compound; space group; functional; result
clinopyroxene CaMnGe2O6; -; r2SCAN+U+rVV10; "unit cell volume (Z = 4) 490.0 Å³; volume per atom 12.25 Å³"
Ge9 Si5 Sn2; R3m; PET-OMat-S (machine-learned potential); "unit cell volume (hexagonal axes) 1156 Å³; number of atoms in the cell 48"
K2 Re3 S6; C2/c; DFT-r2SCAN; "unit cell volume 1931 Å³; number of formula units Z 8"
ZnAlAsS; R3m; DFT-PBEsol; "unit cell volume (hexagonal axes) 252.7 Å³; number of formula units Z 3"
S9 Sc8 Si2 Th1; C2/m; DFT-r2SCAN; "unit cell volume (Z = 2) 845.2 Å³; volume per atom 21.13 Å³"
Ce2N2Se; P-3m1; r2SCAN+rVV10+SOC; "unit cell volume 92.32 Å³; number of formula units Z 1; volume per atom 18.46 Å³"
Ba1 Mn3 S4; I-42d; DFT-r2SCAN; unit cell volume (Z = 4) 780.2 Å³
F4 Li1 Mo1; Cmmm; DFT-r2SCAN; unit cell volume (Z = 4) 278.4 Å³